Calculated properties

According to DFT (r2SCAN), tetragonal W₃Re₃Os₂Al₈ (#99) has a cell volume V (Z = 1) of 230.9 Å³ and a volume per atom of 14.43 Å³.